PbTiO3 (C2/c), Cl on O's site, site 8f at 0.14 0.22 0.85 / r2SCAN with HSE06 band edges / emission width at 300 K (hole capture at charge 0): 0.60 eV
Ba3(BO3)As (P63/mmc), Si on B's site, in the growth that favours it most / r2SCAN with HSE06 band edges / formation energy with Fermi level in mid gap: 1.60 eV
monoclinic Mg$_3$HfO$_5$ (C2/m, No. 12) / DFT-r2SCAN / volume: 11.1 Å³/atom
hexagonal titanium mononitride (P6$_3$/mmc, No. 194), started as NiAs type / DFT-r2SCAN / resistivity times mean free path, ρλ (in the basal plane): 18.46 10⁻¹⁶ Ω m² / resistivity times mean free path, ρλ (along c): 6.218 10⁻¹⁶ Ω m² / energy relative to the rocksalt structure: 232.7 meV/atom
β-zirconium monosilicide, arsenic dissolved at low concentration / DFT-r2SCAN (remark: it replaces Si; with a chemical potential of -1.24 eV for the replaced atom) / heat of solution from its element: -0.91 eV
CuBS2 (I-42d) / DFT-r2SCAN / electron mass (in the ab plane): 0.38 m_e / electron mass (along c): 0.76 m_e
triclinic ZnTaO$_3$F (P$\bar{1}$, No. 2) / DFT-r2SCAN / elastic constant (C44): 32.0 GPa / elastic constant (C55): 41.3 GPa / elastic constant (C66): 27.1 GPa / elastic constant (C14): 15.5 GPa / elastic constant (C15): 11.6 GPa / elastic constant (C16): -13.3 GPa
MgHfO3 (R3c), (11-20) surface, ending in O over 2 O / DFT-r2SCAN / surface energy: 1.82 J/m2